DFT results

melt-quenched amorphous Hf0.53La0.38Zr0.09O0.982N0.552
functional: r2SCAN+rVV10
remark: a learned potential made the glass; this method failed its lab check; its conductivities tend to be low
thermal conductivity at 100 K from Allen-Feldman theory: 0.392 W/(m·K)
thermal conductivity at 150 K from Allen-Feldman theory: 0.522 W/(m·K)
thermal conductivity at 200 K from Allen-Feldman theory: 0.616 W/(m·K)
thermal conductivity at 250 K from Allen-Feldman theory: 0.683 W/(m·K)
thermal conductivity at 400 K from Allen-Feldman theory: 0.786 W/(m·K)
thermal conductivity at 500 K from Allen-Feldman theory: 0.817 W/(m·K)

melt-quenched amorphous 76HfO2·24TiO2
functional: r2SCAN+rVV10
remark: a learned potential made the glass; this method failed its lab check; its conductivities tend to be low
thermal conductivity at 100 K from Allen-Feldman theory: 0.396 W/(m·K)
thermal conductivity at 150 K from Allen-Feldman theory: 0.561 W/(m·K)
thermal conductivity at 200 K from Allen-Feldman theory: 0.690 W/(m·K)
thermal conductivity at 250 K from Allen-Feldman theory: 0.785 W/(m·K)
thermal conductivity at 400 K from Allen-Feldman theory: 0.943 W/(m·K)
thermal conductivity at 500 K from Allen-Feldman theory: 0.993 W/(m·K)

melt-quenched amorphous Ge30As39Se31
functional: r2SCAN+rVV10
remark: a learned potential made the glass; this method failed its lab check; its conductivities tend to be low
thermal conductivity at 100 K from Allen-Feldman theory: 0.164 W/(m·K)
thermal conductivity at 150 K from Allen-Feldman theory: 0.176 W/(m·K)
thermal conductivity at 200 K from Allen-Feldman theory: 0.181 W/(m·K)
thermal conductivity at 250 K from Allen-Feldman theory: 0.183 W/(m·K)
thermal conductivity at 400 K from Allen-Feldman theory: 0.186 W/(m·K)
thermal conductivity at 500 K from Allen-Feldman theory: 0.187 W/(m·K)

melt-quenched amorphous 64.6SiO2·22B2O3·13.4ZrO2
functional: r2SCAN+rVV10
remark: a learned potential made the glass; the cells have voids; this method failed its lab check; its conductivities tend to be low
thermal conductivity at 600 K from Allen-Feldman theory: 0.876 W/(m·K)

melt-quenched amorphous Ge26Sb30Se44
functional: r2SCAN+rVV10
remark: a learned potential made the glass; this method failed its lab check; its conductivities tend to be low
thermal conductivity at 100 K from Allen-Feldman theory: 0.151 W/(m·K)
thermal conductivity at 150 K from Allen-Feldman theory: 0.159 W/(m·K)
thermal conductivity at 200 K from Allen-Feldman theory: 0.162 W/(m·K)
thermal conductivity at 250 K from Allen-Feldman theory: 0.164 W/(m·K)
thermal conductivity at 400 K from Allen-Feldman theory: 0.166 W/(m·K)
thermal conductivity at 500 K from Allen-Feldman theory: 0.166 W/(m·K)

melt-quenched amorphous 87Al2O3·13La2O3
functional: r2SCAN+rVV10
remark: a learned potential made the glass; this method failed its lab check; its conductivities tend to be low
thermal conductivity at 100 K from Allen-Feldman theory: 0.467 W/(m·K)
thermal conductivity at 150 K from Allen-Feldman theory: 0.732 W/(m·K)
thermal conductivity at 200 K from Allen-Feldman theory: 0.935 W/(m·K)
thermal conductivity at 250 K from Allen-Feldman theory: 1.09 W/(m·K)
thermal conductivity at 400 K from Allen-Feldman theory: 1.34 W/(m·K)
thermal conductivity at 500 K from Allen-Feldman theory: 1.42 W/(m·K)

melt-quenched amorphous 71.3SnO2·14.9In2O3·13.8ZnO
functional: r2SCAN+rVV10
remark: a learned potential made the glass; this method failed its lab check; its conductivities tend to be low
thermal conductivity at 600 K from Allen-Feldman theory: 0.900 W/(m·K)

melt-quenched amorphous 23.5In2O3·42ZnO·34.6HfO2
functional: r2SCAN+rVV10
remark: a learned potential made the glass; this method failed its lab check; its conductivities tend to be low
thermal conductivity at 100 K from Allen-Feldman theory: 0.436 W/(m·K)
thermal conductivity at 150 K from Allen-Feldman theory: 0.580 W/(m·K)
thermal conductivity at 200 K from Allen-Feldman theory: 0.682 W/(m·K)
thermal conductivity at 250 K from Allen-Feldman theory: 0.753 W/(m·K)
thermal conductivity at 400 K from Allen-Feldman theory: 0.861 W/(m·K)
thermal conductivity at 500 K from Allen-Feldman theory: 0.893 W/(m·K)

amorphous Al51Mg49 oxide
functional: r2SCAN+rVV10
remark: a learned potential made the glass; this method failed its lab check; its conductivities tend to be low
thermal conductivity at 100 K from Allen-Feldman theory: 0.606 W/(m·K)
thermal conductivity at 150 K from Allen-Feldman theory: 0.945 W/(m·K)
thermal conductivity at 200 K from Allen-Feldman theory: 1.19 W/(m·K)
thermal conductivity at 250 K from Allen-Feldman theory: 1.36 W/(m·K)
thermal conductivity at 400 K from Allen-Feldman theory: 1.64 W/(m·K)
thermal conductivity at 500 K from Allen-Feldman theory: 1.72 W/(m·K)

melt-quenched amorphous Sb47Te24Se29
functional: r2SCAN+rVV10
remark: a learned potential made the glass; this method failed its lab check; its conductivities tend to be low
thermal conductivity at 600 K from Allen-Feldman theory: 0.165 W/(m·K)

melt-quenched amorphous Si56N15H29 (mass density 2.368 g cm⁻³)
functional: r2SCAN+rVV10
remark: a learned potential made the glass; this method failed its lab check; its conductivities tend to be low
thermal conductivity at 100 K from Allen-Feldman theory: 0.360 W/(m·K)
thermal conductivity at 150 K from Allen-Feldman theory: 0.481 W/(m·K)
thermal conductivity at 200 K from Allen-Feldman theory: 0.557 W/(m·K)
thermal conductivity at 250 K from Allen-Feldman theory: 0.608 W/(m·K)
thermal conductivity at 400 K from Allen-Feldman theory: 0.687 W/(m·K)
thermal conductivity at 500 K from Allen-Feldman theory: 0.712 W/(m·K)

melt-quenched amorphous Ge40Te21Se18S21
functional: r2SCAN+rVV10
remark: a learned potential made the glass; this method failed its lab check; its conductivities tend to be low
thermal conductivity at 600 K from Allen-Feldman theory: 0.175 W/(m·K)

melt-quenched amorphous Si0.75Zr0.25O0.687N0.875
functional: r2SCAN+rVV10
remark: a learned potential made the glass; this method failed its lab check; its conductivities tend to be low
thermal conductivity at 100 K from Allen-Feldman theory: 0.391 W/(m·K)
thermal conductivity at 150 K from Allen-Feldman theory: 0.581 W/(m·K)
thermal conductivity at 200 K from Allen-Feldman theory: 0.726 W/(m·K)
thermal conductivity at 250 K from Allen-Feldman theory: 0.836 W/(m·K)
thermal conductivity at 400 K from Allen-Feldman theory: 1.03 W/(m·K)
thermal conductivity at 500 K from Allen-Feldman theory: 1.11 W/(m·K)

melt-quenched amorphous Y0.79Al0.21O1.348N0.101
functional: r2SCAN+rVV10
remark: a learned potential made the glass; this method failed its lab check; its conductivities tend to be low
thermal conductivity at 100 K from Allen-Feldman theory: 0.479 W/(m·K)
thermal conductivity at 150 K from Allen-Feldman theory: 0.654 W/(m·K)
thermal conductivity at 200 K from Allen-Feldman theory: 0.770 W/(m·K)
thermal conductivity at 250 K from Allen-Feldman theory: 0.848 W/(m·K)
thermal conductivity at 400 K from Allen-Feldman theory: 0.963 W/(m·K)
thermal conductivity at 500 K from Allen-Feldman theory: 0.997 W/(m·K)

amorphous As29S71
functional: r2SCAN+rVV10
remark: a learned potential made the glass; this method failed its lab check; its conductivities tend to be low
thermal conductivity at 600 K from Allen-Feldman theory: 0.178 W/(m·K)

melt-quenched amorphous Si76N24 (mass density 2.615 g cm⁻³)
functional: r2SCAN+rVV10
remark: a learned potential made the glass; this method failed its lab check; its conductivities tend to be low
thermal conductivity at 600 K from Allen-Feldman theory: 0.912 W/(m·K)